Calculated properties

| compound | space group | functional | result |
|---|---|---|---|
| monoclinic Y$_2$MgCu$_2$ | C2/c, no. 15 | DFT (r2SCAN) | mean Bader basin volume (Y) 18.7 Å³; mean Bader basin volume (Mg) 11.1 Å³; mean Bader basin volume (Cu) 29.4 Å³ |
| orthorhombic LiTl$_2$MnCl$_5$ | Cmc2$_1$, no. 36 | r2SCAN+U+rVV10 shifted to the HSE06 gap | onset of direct absorption at 1 per μm 3.99 eV; theoretical onset above band gap 0.30 eV; onset of direct absorption at 10 per μm 4.93 eV; direct absorption at 589 nm 0.00 per μm; efficiency of an ideal solar cell 0.5 μm thick by direct absorption 0.0 % |
| trigonal NaLuP$_2$Se$_6$ | P-31c, no. 163 | r2SCAN+rVV10 | distance to the next valence band 0.00 eV |
| Bi2RuO6 | C2/m | the learned potential PET-MAD, at its own relaxed structure and not DFT's | volume in a learned potential, at its own relaxed structure 13.13 Å³ per atom; formation energy in a learned potential, at its own relaxed structures -1.151 eV per atom; energy above rivals in a learned potential, at its own relaxed structures -4 meV per atom |